First-principles data

a dielectric-dependent hybrid+SOC run on interface of LaInO3 with BiScO3, (001) orientation, at the in-plane lattice constant of BiScO3 finished: valence band discontinuity ΔE_v (positive if higher in LaInO3) = -0.617 eV, calculated band gap E_g of LaInO3 = 4.906 eV, calculated band gap E_g of BiScO3 = 3.488 eV
PET-MAD-S 1.6 (machine-learned potential) run on orthorhombic CaYC4 (Cmmm) finished: lowest zone-centre optic mode frequency (negative when imaginary) = 98.48 cm^-1
hybrid DFT (HSE06) run on orthorhombic ZrP2S7 (Fddd) finished: calculated energy gap = 2.5 eV
BEEF-vdW run on cubic MgTiPd2 (Fm-3m), in the unit cell of MgHfPd2 finished: lowest zone-centre optic mode frequency (negative when imaginary) = 76.79 cm^-1
DFT (r2SCAN) run on orthorhombic MgRu3B4 (Cmcm) finished: (ρλ)_max (worst transport axis) = 55.8 ×10⁻¹⁶ Ω m²
DFT (r2SCAN) run on rhombohedral Sn2Ge2SSe3 (R3m) (remark: doubtful: the gap is so narrow that the bands may be inverted) finished: hole effective mass m_h* harmonically averaged over directions = 0.315 m₀
DFT (r2SCAN) run on rhombohedral In7P2As2Sb3 (R3m), -2.4% strain applied along the [0001] axis (remark: without LO-TO splitting) finished: ω_max(Γ) = 315 cm^-1
DFT (PBEsol) run on tetragonal Ta2MnPd9 (I4/mmm), +1.2% strain applied along the [100] axis (remark: not the ground state) finished: magnetic moment per atom = 0.4 Bohr magnetons per atom
r²SCAN+U run on trigonal NaMgNiAtO6 (P312) finished: minimum At–O interatomic distance = 2.01 Å, minimum Mg–O interatomic distance = 2.07 Å, minimum Ni–O interatomic distance = 2.09 Å, minimum Na–O interatomic distance = 2.56 Å
SCAN+rVV10 run on AlBN2 (Cm), +0.5% biaxial strain in the (010) plane finished: strain energy = 0.615 meV per atom, half-trace of the in-plane stress tensor (compression negative) = 2.675 GPa
DFT (r2SCAN) run on tetragonal Ba4ZnAl (P4/mmm) finished: ρ(300 K) = 46 μΩ cm
anisotropic Eliashberg theory in r²SCAN run on cubic Nb6GaAs (Pm-3) finished: Tc within anisotropic Migdal-Eliashberg theory at the r2SCAN level = 24.7 K
DFT (r2SCAN) run on monoclinic Ca2MgIrO6 (P21/c) finished: mass density = 5.70 g/cm3, energy above the convex hull of competing phases = -42 meV per atom, cohesive energy (E_coh) = 5.31 eV/atom
DFT (r2SCAN) run on tetragonal Hf3TiZn4 (P4/mmm) finished: shear modulus of elasticity = 56.1 GPa, tensile modulus = 146 GPa, ν = 0.30, mass density = 10.3 g/cm3, bulk modulus B = 122 GPa, elastic anisotropy index Aᵁ = 2.1
DFT (r2SCAN) run on mohite (Cu2SnS3) finished: L* (CIELAB colour) = 57, color coordinate a* = 6, CIELAB b* = -2, chroma in the CIE L*a*b* colour space = 6
DFT (r2SCAN) run on NiRh2 (Pmmm) finished: NN Ni–Ni separation = 2.53 Å, NN Rh–Rh separation = 2.58 Å